Simulation summary

LiMg$_{2}$Ru (Fm$\bar{3}$m); r2SCAN; net spin moment: 0.00 μ_B/atom
SrMgZn$_{4}$P$_{4}$ (P2$_{1}$/m); r2SCAN; net spin moment: 0.00 μ_B/atom
SrCaHg$_{6}$ (P$\bar{6}$m2); r2SCAN; net spin moment: 0.00 μ_B/atom
PbSn4SiO4(PO4)2 (Cc); r2SCAN+rVV10; net spin moment: 0.00 μ_B/atom
CsB2C4 (Amm2); r2SCAN; net spin moment: 0.00 μ_B/atom
lithium orthoniobate (Li$_{3}$NbO$_{4}$) (P6$_{3}$mc); r2SCAN; net spin moment: 0.00 μ_B/atom
CsHgSb (P6$_{3}$/mmc); r2SCAN+rVV10; net spin moment: 0.00 μ_B/atom
LuBi2O4Cl (P4/mmm); r2SCAN; net spin moment: 0.00 μ_B/atom
rubidium lead iodide (RbPbI$_{3}$) (Pnma); r2SCAN+rVV10; net spin moment: 0.00 μ_B/atom
Cd$_{2}$WS$_{4}$Cl$_{2}$ (C222); r2SCAN+rVV10; net spin moment: 0.00 μ_B/atom
beta-gallium(II) sulfide (P6$_{3}$/mmc); r2SCAN+rVV10; net spin moment: 0.00 μ_B/atom
CaNiF$_{6}$ (R$\bar{3}$); r2SCAN; net spin moment: 0.00 μ_B/atom